DFT results

Within r2SCAN+rVV10, Bi1 Ce4 I1 O4 (P4/mmm) is found to have a magnetic moment per formula unit of 4.0 μB.
Ge7 Ru13 Ti8 (R3m) was studied in r2SCAN meta-GGA (remark: the magnetic order is undecided), where its net moment per formula unit equals 2.13 μB.